{"formula": "magnesium sulphide", "sg": "I4/mcm", "xc": "DD-RSH-CAM", "calculated excess of the smallest direct bandgap over the fundamental bandgap at the DD-RSH-CAM level [eV]": 0.00}
{"formula": "digallium tritelluride", "sg": "Cc", "xc": "DD-RSH-CAM with spin-orbit coupling", "calculated excess of the smallest direct bandgap over the fundamental bandgap at the DD-RSH-CAM level [eV]": 0.21}
{"formula": "CaMgS2", "sg": "R-3m", "xc": "DD-RSH-CAM", "calculated excess of the smallest direct bandgap over the fundamental bandgap at the DD-RSH-CAM level [eV]": 0.84}
{"formula": "BeLi2Se2", "sg": "Ibam", "xc": "DD-RSH-CAM with spin-orbit coupling", "calculated excess of the smallest direct bandgap over the fundamental bandgap at the DD-RSH-CAM level [eV]": 0.00}